Computed values

Crystal; Space group; System; Method; Remark; Maximum zone-center phonon frequency (no LO-TO splitting) [cm^-1]
AgBaIrH6; F-43m; constrained to the NaBaIrH6 lattice; r2SCAN meta-GGA; without LO-TO splitting; 2025
Mo2RhAg; Pmmm; -; PET-OMat-S (machine-learned potential); without LO-TO splitting; 212
Tl2PdCl3Br; Amm2; -; MACE-MPA-0 (machine-learned potential); without LO-TO splitting; 299
HfMo3C2N2; C2/m; -; PET-OMat-S (machine-learned potential); without LO-TO splitting; 646